Computed values

- monoclinic Mg2Rh3In5 in C2/c: r2SCAN meta-GGA Rh-4d N(EF) per eV per Rh atom 0.33, In-5s N(EF) per eV per In atom 0.048, In-5p N(EF) per eV per In atom 0.25
- IrPd4Pt15 in P4/mmm: r2SCAN meta-GGA Ir-5d N(EF) per eV per Ir atom 2.16, Pd-4d N(EF) per eV per Pd atom 1.52, Pt-5d N(EF) per eV per Pt atom 1.55
- kagome iron monostannide in P6/mmm: r2SCAN meta-GGA Fe-3d N(EF) per eV per Fe atom 0.48, Sn-5s N(EF) per eV per Sn atom 0.062, Sn-5p N(EF) per eV per Sn atom 0.30
- orthorhombic Ca2TlN in Cmcm: r2SCAN meta-GGA Ca-3d N(EF) per eV per Ca atom 0.14, Tl-6s N(EF) per eV per Tl atom 0.029, Tl-6p N(EF) per eV per Tl atom 0.70, N-2p N(EF) per eV per N atom 0.13
- tetragonal Nb2VAuN in P4/mmm: r2SCAN meta-GGA Nb-4d N(EF) per eV per Nb atom 1.28, V-3d N(EF) per eV per V atom 0.93, Au-5d N(EF) per eV per Au atom 0.21, N-2p N(EF) per eV per N atom 0.17
- monoclinic TlNp2F8 in C2/m: r²SCAN+U Tl-6s N(EF) per eV per Tl atom 0.003, Tl-6p N(EF) per eV per Tl atom 0.009, Np-6d N(EF) per eV per Np atom 0.031, Np-5f N(EF) per eV per Np atom 3.95, F-2p N(EF) per eV per F atom 0.047
- monoclinic Ag8Zn2In in C2/m: r2SCAN meta-GGA Ag-4d N(EF) per eV per Ag atom 0.038, Zn-3d N(EF) per eV per Zn atom 0.004, In-5s N(EF) per eV per In atom 0.11, In-5p N(EF) per eV per In atom 0.51
- orthorhombic Cu4In in Imma: r2SCAN meta-GGA Cu-3d N(EF) per eV per Cu atom 0.098, In-5s N(EF) per eV per In atom 0.084, In-5p N(EF) per eV per In atom 0.53